First-principles data

At the r²SCAN with HSE06 band edges level, O on Cl's site in Na6CdCl8 [Fm-3m] (site 24e at 0.24 0 0) shows a zero phonon line (electron capture at charge 0) of 2.98 eV, a relaxation energy (electron capture at charge 0) of 1.59 eV, a mean phonon energy (electron capture at charge 0) of 22 meV, a lower bound on the Huang Rhys factor (electron capture at charge 0) of 72.8, a classical barrier to nonradiative capture (electron capture at charge 0) of 0.30 eV and an emission peak if radiative (electron capture at charge 0) of 1.38 eV.
At the r2SCAN level, CuAg5 [Cm] shows a field gradient Vzz (Cu) of -0.23 ×10²¹ V/m², a field gradient's asymmetry (Cu) of 0.25, a quadrupole coupling size (Cu) of 1.22 MHz and a highest NQR line (Cu) of 0.617 MHz.